Simulation summary

| crystal | symmetry | system | theory | remark | result |
|---|---|---|---|---|---|
| Nb-Ru-Ti-Al compound Nb2Ru4TiAl | #123 | SL with (m, n) = (1, 1) | revTPSS | doubtful: the average over energy may be far from the value at the Fermi level itself, and can even change the other way | N(E) within ~0.4 eV of E_F 0.665 states/eV per atom |
| Ta2WGe3Si3 | C2 | - | rev-vdW-DF2 | - | N(E) within ~0.4 eV of E_F 0.299 states/eV per atom |
| Ag2Al8Cu2NiPt3 | #42 | - | DFT-PBEsol | - | N(E) within ~0.4 eV of E_F 0.298 states/eV per atom; E_mix (ref. Pt2AgCuAl4 and Ni2AgCuAl4, both Pmm2) 10.10 meV/atom |
| CCrHfN | #123 | Pb_Hf center, sublattice concentration 1/8 | DFT-r2SCAN | - | N(E) within ~0.4 eV of E_F 0.171 states/eV per atom; total spin moment m_s of the cell 0.000 Bohr magnetons; maximum site-projected spin moment 2.552 Bohr magnetons |
| Ta-Pt compound TaPt | #51 | Al_Pt center, sublattice concentration 1/16 | DFT-r2SCAN | - | N(E) within ~0.4 eV of E_F 0.695 states/eV per atom |
| La2Y4Li5Ag | I4/mmm | - | DFT-PBEsol | - | N(E) within ~0.4 eV of E_F 1.193 states/eV per atom; E_mix (ref. LaY2Ag3 and LaY2Li3, both P4/mmm) -16.72 meV/atom |
| Ru-Co-Cu compound Ru2CoCu | #187 | neutral Co_Cu center, 36-atom simulation cell | DFT-PBEsol | - | N(E) within ~0.4 eV of E_F 1.142 states/eV per atom; spin polarization near E_F 9.80 %; maximum site-projected spin moment 1.171 Bohr magnetons |
| Ti-Pd-Sn compound TiPd12Sn3 | #123 | neutral Va_Pd center (site 5 of 5), 32-atom simulation cell | optB88-vdW | - | N(E) within ~0.4 eV of E_F 0.340 states/eV per atom |
| Ba4Pt2ZnCuSb4 | Imm2 | - | DFT-r2SCAN | - | N(E) within ~0.4 eV of E_F 0.212 states/eV per atom |
| Al3CoIrNiZr3 | #174 | - | mBEEF | - | N(E) within ~0.4 eV of E_F 0.502 states/eV per atom |
| hafnium niobium tantalum germanide (Hf3NbTa4Ge4) | #38 | - | DFT-PBEsol | - | N(E) within ~0.4 eV of E_F 0.417 states/eV per atom; max. Γ phonon freq. (computed cell) 265.7 cm⁻¹ |
| Sn2PTeSe3 | C2 | - | vdW-DF-C09 | - | N(E) within ~0.4 eV of E_F 0.358 states/eV per atom |
| zirconium molybdenum sulfide (ZrMo3S8) | #187 | - | r2SCAN+D3(BJ) | - | N(E) within ~0.4 eV of E_F 0.137 states/eV per atom |
| ordered Mg0.5Zn0.5Sc | #99 | - | DFT-HSE06 | - | N(E) within ~0.4 eV of E_F 0.650 states/eV per atom |
| CdHgTe2 | P4/mmm | 3 + 3 superlattice | AM05 | - | N(E) within ~0.4 eV of E_F 0.452 states/eV per atom |
| niobium sulfide (Nb2S3) | #11 | - | r2SCAN+D3(BJ) | doubtful: the cell's symmetry or starting geometry may have kept it from a lower structure | N(E) within ~0.4 eV of E_F 0.459 states/eV per atom |
| Y-Cu-Bi compound Y2Cu4Bi5 | #139 | - | DFT (LDA) | - | N(E) within ~0.4 eV of E_F 0.340 states/eV per atom |
| MgTi2O4 | Fd-3m | - | GFN1-xTB (tight binding) | - | N(E) within ~0.4 eV of E_F 1.100 states/eV per atom |
| Sc-Ti-In compound ScTiIn | #63 | - | HISS | - | N(E) within ~0.4 eV of E_F 0.152 states/eV per atom; spin polarization near E_F 25.58 %; maximum site-projected spin moment 1.683 Bohr magnetons |
| YScCu | P31m | neutral Sc vacancy, 27-atom cell | r2SCAN+D3(BJ) | - | N(E) within ~0.4 eV of E_F 0.830 states/eV per atom |
| ordered Mg0.5Zn0.5ZrPt2 | #166 | ordered R-3m structure with 50% unlike-atom pairs | DFT-HSE06 | - | N(E) within ~0.4 eV of E_F 0.378 states/eV per atom |
| Ta2TiO6 | C2/m | C2/m order with 67% unlike pairs | DFT-r2SCAN | - | N(E) within ~0.4 eV of E_F 0.370 states/eV per atom; spin polarization near E_F 38.59 %; maximum site-projected spin moment 1.040 Bohr magnetons |
| Mg-Pd-Au compound MgPd2Au5 | #55 | Zn_Au center (site 3 of 3), sublattice concentration 1/20 | DFT-r2SCAN | - | N(E) within ~0.4 eV of E_F 0.246 states/eV per atom |
| BC2Hf6 | #162 | ordered P-31m structure with 33% unlike-atom pairs | DFT-PBEsol | - | N(E) within ~0.4 eV of E_F 0.754 states/eV per atom; energy relative to the P-31m ordering with 67% unlike pairs 15.21 meV/atom |